* LiZrPdAl in P-43m: PET-OMat-S (machine-learned potential) unit-cell volume 260.0 Å³, number of atoms in the cell 16
* NbV4Sn in F-43m: r²SCAN unit-cell volume 366.5 Å³, number of formula units Z 4
* Bi2Fe4O9 in Pbam: rVV10 unit-cell volume 414.9 Å³, number of formula units Z 2, volume per atom 13.83 Å³
* Zn3S2Se in Cm: Stillinger-Weber (force field) unit-cell volume (Z = 4) 501.2 Å³
* LaAu4ZnIn in I-4m2: HSE unit-cell volume (Z = 2) 282.4 Å³
* Zn3TlFeO6 in R3m: PET-OMat-S (machine-learned potential) unit-cell volume (hexagonal axes) 423.6 Å³, number of atoms in the cell 33
* ordered CuGaTe0.5S1.5 in C2: r²SCAN unit-cell volume 328.8 Å³, number of atoms in the cell 16
* BaCuInS3 in Cmcm: r²SCAN unit-cell volume 533.3 Å³, number of atoms in the cell 24, volume per atom 22.22 Å³
* rhombohedral Al4C3 in R-3m: revPBE unit-cell volume (hexagonal axes) 247.8 Å³, number of formula units Z 3, volume per atom 11.80 Å³
* SnSiO4 in Cmmm: rigid-ion Morse (force field) unit-cell volume 121.0 Å³, number of formula units Z 2
* alpha-cristobalite GeO2 in P41212: HSE unit-cell volume (12 atoms) 187.4 Å³, volume per atom 15.62 Å³
* Sc2InS in R3m: N12 unit-cell volume (hexagonal axes) 241.6 Å³, number of formula units Z 3, volume per atom 20.14 Å³